Within DFT-HSE06, Fe2IrO6 in #58 is found to have a theoretical band-gap energy of 1.6 eV.

YPd5Se in #123 (+1.5% uniaxial strain along [001]) was studied in DFT-r2SCAN, where its unit-cell parameter a equals 4.099 Å, its lattice constant c equals 7.248 Å, its crystallographic density D_x equals 9.543 g/cm3, its nearest-neighbor distance averaged over all atoms equals 2.668 Å, its min. Pd–1NN distance equals 2.575 Å and its longest center-to-vertex distance in the Pd coordination polyhedron equals 2.909 Å.

ZnC in #194 was studied in r²SCAN+rVV10, where its Zn-3d N(E_F) per eV per Zn atom equals 0.005 and its C-2p N(E_F) per eV per C atom equals 0.039.

Within DFT-r2SCAN, PrRu2Si2 in #139 is found to have an unscreened Drude plasma frequency ħω_p of 4.64 eV, a lowest of the three principal unscreened plasma energies of 3.91 eV, a lowest plasmon energy ħω_pl of 16.32 eV, an α_s (opaque sample) of 49 %, a light transmittance τ_v of a 10 nm layer of 30 % and a width of the hyperbolic region of 0.00 eV.

Within DFT-PBEsol, BaSrTi2O6 (BST50) in #99 (+1.6% biaxial strain in the (001) plane) is found to have a mean atomic volume of 12 Å³ per atom.

Within DFT-HSE06, FeSeO in #14 (+1.2% biaxial strain in the (100) plane) is found to have a mean atomic volume of 12 Å³ per atom.

Ca2ScVO6 in #14 was studied in DFT-r2SCAN, where its elastic stiffness C46 equals 6.0 GPa.

rhombohedral bismuth ferrite in #161 was studied in DFT-r2SCAN, where its theoretical band-gap energy equals 1.9 eV.

Within DFT-r2SCAN, SrGeO3 in P212121 (at 300 K) is found to have a wavenumber below which modes carry 50% of the heat in a polycrystal with 100 nm grains of 58 cm^-1 and a wavenumber below which modes carry 90% of the heat in a polycrystal with 100 nm grains of 385 cm^-1.

RbSbP2S6 in #4 was studied in r²SCAN+rVV10, where its hole effective mass at 16° from the c axis equals 1.5 m_0, its effective mass of holes at 16° to the bc-plane normal equals 2.4 m_0 and its hole effective mass along b equals 3.7 m_0.

Y2Zr3Si4 in #92 was studied in DFT-r2SCAN, where its G equals 76 GPa and its E-modulus equals 188 GPa.

Cs2AuH5 in #107 was studied in DFT-PBEsol, where its C13 equals 8.91 GPa, its C33 equals 18.41 GPa, its C44 equals 5.25 GPa, its ν (Hill average) equals 0.311, its longitudinal sound velocity v_l (polycrystalline) equals 2.056 km/s and its transverse sound velocity v_t of the polycrystalline aggregate equals 1.077 km/s.

YTaFe2 in #123 was studied in DFT-r2SCAN, where its iron electric field gradient (V_zz) equals 1.92 ×10²¹ V/m² and its (V_xx − V_yy)/V_zz at the Fe site equals 0.00.

Within DFT-HSE06, Sr6HoSc(BO3)6 in #148 (remark: 4f levels left out) is found to have a theoretical E_g^dir of 6.62 eV.

Within DFT-r2SCAN, SrLa5In6 in #71 is found to have an ε_1 at 633 nm of -4.6 and an imaginary relative permittivity (2nk) at 633 nm of 25.

Within r²SCAN+rVV10, the 189Os nuclear gamma resonance (NGR) spectrum of Os2OBr8 in #12 is found to have an osmium isomer shift δ_IS (rel. to Ir-189 source) of 0.28 mm/s.

CsKS in #131 (on the lattice of CsRbS) was studied in PET-OMAD-S (machine-learned potential), where its minimum optical phonon frequency ω_min at the Γ point (imaginary modes negative) equals 28.99 cm^-1.

Within DFT-PBEsol, TaRuAs in #216 (remark: doubtful) is found to have an average ε_∞ of 19.98, an average lattice thermal conductivity at 300 K of 27.88 W/m·K, an isotropic average of the lattice thermal conductivity tensor at 300 K in the absence of isotopic disorder of 28.40 W/m·K and an orientationally averaged refractive index in the long-wavelength limit of 4.470.

Within r²SCAN+rVV10 shifted to the HSE06 gap, P2TeS8 in #12 is found to have a theoretical E_onset − E_g of 0.44 eV, a photon energy at which the direct absorption coefficient reaches 10 μm⁻¹ of 2.26 eV, a direct-transition absorption coefficient α(589 nm) of 0.52 per μm and an ideal solar conversion efficiency of a 0.5 micron thick PV cell without phonon-assisted absorption of 16.9 %.

Within DFT-r2SCAN, ScZrB4 in Immm is found to have an elastic stiffness C44 of 226 GPa, an elastic stiffness C55 of 227 GPa and an elastic stiffness C66 of 252 GPa.

Cr3RuIr4 in #51 was studied in DFT-r2SCAN, where its theoretical band gap including spin-orbit coupling equals 0.00 eV.

TbAgTe2 in P-421m (at 300 K) was studied in r²SCAN+rVV10, where its median MFP of heat-carrying phonons equals 29 nm, its median group speed of heat-conducting phonon modes equals 1.5 km/s and its median τ_ph (heat carriers) equals 16 ps.

Within DFT-HSE06, neutral Vac_Ag in Mo7Ag in #123 (32-atom cell) is found to have a N(E) within ~0.4 eV of E_F of 0.664 states/eV per atom.

LaNiIn in #62 was studied in DFT-r2SCAN, where its unscreened Drude plasma frequency ħω_p equals 2.48 eV, its lowest of the three principal unscreened plasma energies equals 2.01 eV, its lowest plasmon energy ħω_pl equals 12.23 eV, its α_s (opaque sample) equals 42 %, its light transmittance τ_v of a 10 nm layer equals 20 % and its width of the hyperbolic region equals 0.00 eV.

Bi_i in guanajuatite (bismuth selenide) was studied in DFT-HSE06, where its (3+/+) defect level above the top of the valence band equals 1.02 eV and its (3+/+) defect level below the bottom of the conduction band equals 0.51 eV.

Within DFT-r2SCAN, Zr6CoAl2 in #189 is found to have an Al NQCC (absolute value) of 10.4 MHz and a highest pure quadrupole resonance frequency of aluminum of 3.12 MHz.

Dilute-limit In incorporation in Fe3Ge in #221 was studied in DFT-r2SCAN (remark: it replaces Ge; with a chemical potential of -0.2 eV for the replaced atom), where its impurity solution energy relative to its pure element equals 0.84 eV.

Within DFT-r2SCAN, YFe2Co2B in Cmm2 is found to have a mean atomic volume of 13 Å³ per atom.

Ca3Al2Ge2 in #71 was studied in DFT-r2SCAN, where its ħω_ph at 50% of cumulative ρ(77 K) equals 15 meV.

Yb3Re2O10 in #12 was studied in DFT-r2SCAN, where its rhenium electric field gradient (V_zz) equals 15.8 ×10²¹ V/m², its (V_xx − V_yy)/V_zz at the Re site equals 0.49, its Re NQCC (absolute value) equals 742 MHz and its highest pure quadrupole resonance frequency of rhenium equals 213 MHz.

Within r²SCAN+U+rVV10, Rb2LiTiCl6 in #12 is found to have an E_hull of 0.0 meV/atom and a crystallographic density D_x of 2.91 g/cm3.

KCd2RhF8 in #10 was studied in DFT-HSE06, where its theoretical E_g^dir equals 3.91 eV and its theoretical band gap including spin-orbit coupling equals 3.82 eV.